Simulation summary

r²SCAN+U predicts that monoclinic Sr8V6O19 [C2] has a gravimetric heat capacity at constant volume (298 K) of 0.506 J/(g K).

DFT-r2SCAN gives rhombohedral Rb2Zn3PtF12 [R-3m] a V_zz at the Rb nucleus of 1.47 ×10²¹ V/m², an asymmetry parameter of the electric field gradient at Rb of 0.00, an abs(C_Q) for Rb of 4.74 MHz, a highest NQR transition frequency for Rb of 2.37 MHz, a V_zz at the Zn nucleus of 8.58 ×10²¹ V/m² and an asymmetry parameter of the electric field gradient at Zn of 0.18.

DFT-r2SCAN gives monoclinic Ag5AuF4 [Cm] a single-crystal elastic constant C11 of 137 GPa, a single-crystal elastic constant C12 of 89.0 GPa, a single-crystal elastic constant C13 of 56.5 GPa, a single-crystal elastic constant C22 of 101 GPa, a single-crystal elastic constant C23 of 52.9 GPa and a single-crystal elastic constant C33 of 93.7 GPa.

r²SCAN+SOC gives electron carriers in hexagonal BiInO2 [P63/mmc] (remark: The undoped crystal's own electrons and holes change the coefficient by 10 μV/K or more up to 10²¹ per cm³ at 300 K, up to 10²¹ at 600 K and up to 10²¹ at 900 K, and the second set's often at heavier doping and lower temperature too. Those values, of which some even have their sign reversed, hang on the overlap, and on giving electrons and holes the same relaxation time. r2SCAN can close a real gap) a thermopower at 600 K for a doping level of 1e+18 cm⁻³ of 1 μV/K, a thermopower at 600 K for a doping level of 1e+19 cm⁻³ of 1 μV/K, a thermopower at 600 K for a doping level of 1e+20 cm⁻³ of 1 μV/K and a thermopower at 600 K for a doping level of 1e+21 cm⁻³ of 3 μV/K.